First-principles data

1. Sc2PtS in Cmcm: r2SCAN elastic constant (C11) 168 GPa, elastic constant (C12) 51.6 GPa, elastic constant (C13) 111 GPa, elastic constant (C22) 212 GPa, elastic constant (C23) 80.2 GPa, elastic constant (C33) 174 GPa
2. ScIn(PO$_{4}$)$_{2}$ in I$\bar{4}$m2, No. 119: r2SCAN shear modulus 77 GPa, Young's modulus 200 GPa
3. CrZn$_{12}$ in I4/mmm, No. 139: r2SCAN mean Bader charge (Cr) 0.75 e, mean Bader charge (Zn) -0.06 e
4. RbNaPtS2 in Cmc21: r2SCAN mean Bader basin volume (Rb) 24.9 Å³, mean Bader basin volume (Na) 10.9 Å³, mean Bader basin volume (Pt) 25.0 Å³, mean Bader basin volume (S) 29.5 Å³